Computed values

| Formula | Symmetry | Theory | Result |
|---|---|---|---|
| La4N2S2Se | C2/m | r²SCAN | cell volume 467.3 Å³; number of formula units Z 2; volume per atom 25.96 Å³ |
| Sr4PtZn3 | Pmm2 | r²SCAN | unit cell volume (Z = 1) 239.0 Å³; volume per atom 29.88 Å³ |
| Pb2CaMoO6 | Fm-3m | GGA-PBE | volume of the unit cell 581.9 Å³; number of atoms in the cell 40 |
| GaAs2 | Pa-3 | DFT-LDA | unit cell volume (12 atoms) 236.2 Å³; volume per atom 19.69 Å³ |
| ZnTi5N6 | C2/m | r²SCAN | cell volume (Z = 2) 229.0 Å³ |
| Nb2V4Ge3C3 | C2/c | r²SCAN | unit cell volume 604.3 Å³; number of formula units Z 4 |
| Al4P3Bi | Amm2 | GFN1-xTB (tight binding) | unit-cell volume (16 atoms) 397.8 Å³; volume per atom 24.86 Å³ |
| AgSn2Sb | R-3m | DFT-LDA | cell volume (hexagonal axes, 12 atoms) 296.6 Å³; volume per atom 24.72 Å³ |